P63/mmc Ti2GaN (0001) on an I-42d MgSiAs2 (110) substrate, fit 2 by r2SCAN+rVV10 → minimum distance across the interface d_min 2.46 Å, potential step due to the interface dipole 0.780 eV
F-43m AlP (100) on an I-4 ZnAl2Te4 (100) substrate by r2SCAN+rVV10 → minimum distance across the interface d_min 2.26 Å
Pm-3m TmAu (110) on a Pbcn CaB2O4 (001) substrate by r2SCAN+rVV10 → minimum distance across the interface d_min 2.15 Å, potential step due to the interface dipole 1.66 eV
Fm-3m Al (110) on a Fm-3m NaI (110) substrate, fit 3 by r2SCAN+rVV10 → minimum distance across the interface d_min 2.98 Å, potential step due to the interface dipole 0.594 eV
P63/mmc NiSb (0001) on a Fddd RuGa2 (001) substrate by r2SCAN+rVV10 → minimum distance across the interface d_min 2.30 Å, potential step due to the interface dipole -0.0167 eV
C2/m BiSe2 (10-1) on an I4/mmm Ba2PbO4 (001) substrate by r2SCAN+rVV10 → minimum distance across the interface d_min 2.12 Å
P-3m1 Ag2F (10-10) on a Pnma BeAl2O4 (100) substrate by r2SCAN+rVV10 → minimum distance across the interface d_min 1.72 Å, potential step due to the interface dipole -0.0372 eV
P-31m Ta2N (10-10) on a P42/nmc ZrO2 (001) substrate by r2SCAN+rVV10 → minimum distance across the interface d_min 2.08 Å, potential step due to the interface dipole -0.413 eV
Fm-3m TiN(100) on Fm-3m Rb2Te(111) by r2SCAN+rVV10 → minimum distance across the interface d_min 3.04 Å, potential step due to the interface dipole 1.52 eV
Fd-3m NdMg2 (110) on a F-43m BeS (110) substrate by r2SCAN+rVV10 → minimum distance across the interface d_min 2.63 Å, potential step due to the interface dipole -0.97 eV
Fm-3m LaSe (100) on a P63mc GaN (10-10) substrate by r2SCAN+rVV10 → minimum distance across the interface d_min 2.48 Å, potential step due to the interface dipole -1.97 eV
P63/mmc Hf(10-11) on Ia-3 La2O3(110) by r2SCAN+rVV10 → minimum distance across the interface d_min 2.09 Å, potential step due to the interface dipole 3.13 eV
P4/mmm NbIr(101) on Cmc21 Si2N2O(010) by r2SCAN+rVV10 → minimum distance across the interface d_min 2.01 Å, potential step due to the interface dipole -0.81 eV
Immm V3B4 (001) on a P-3m1 MgBe2N2 (0001) substrate by r2SCAN+rVV10 → minimum distance across the interface d_min 2.14 Å, potential step due to the interface dipole 1.11 eV
P-62m TaN (11-20) on a P42/mnm TiO2 (100) substrate by r2SCAN+rVV10 → minimum distance across the interface d_min 1.99 Å
P-43m Cu3TaS4 (100) on an I-4 ZnAl2Se4 (001) substrate by r2SCAN+rVV10 → minimum distance across the interface d_min 2.36 Å
Pnnm Ti2Se(100) on P42/mnm MnF2(100) by r2SCAN+rVV10 → minimum distance across the interface d_min 2.10 Å, potential step due to the interface dipole -0.29 eV
C2/m CuAl(001) on R-3m Bi2Te3(0001) by r2SCAN+rVV10 → minimum distance across the interface d_min 2.51 Å
Fm-3m Ca (111) on a P63/mmc Al5C3N (0001) substrate by r2SCAN+rVV10 → minimum distance across the interface d_min 2.81 Å, potential step due to the interface dipole 0.497 eV
Pbcn W2C (101) on a Cmcm CaPtO3 (010) substrate by r2SCAN+rVV10 → minimum distance across the interface d_min 1.83 Å, potential step due to the interface dipole -2.24 eV
P-6m2 MoP (10-11) on a P-421m BaTe3 (100) substrate by r2SCAN+rVV10 → minimum distance across the interface d_min 2.67 Å, potential step due to the interface dipole -0.260 eV
P-6m2 WC(11-20) on P212121 As2O5(110), fit 4 by r2SCAN+rVV10 → minimum distance across the interface d_min 1.87 Å, potential step due to the interface dipole -1.07 eV
Fm-3m Au(100) on Cmcm SnSe(010) by r2SCAN+rVV10 → minimum distance across the interface d_min 2.69 Å, potential step due to the interface dipole 1.03 eV
P63/mcm Y5Ge3(10-10) on Pmc21 AlInN2(110) [wurtzite (10-10)] by r2SCAN+rVV10 → minimum distance across the interface d_min 2.25 Å, potential step due to the interface dipole -0.48 eV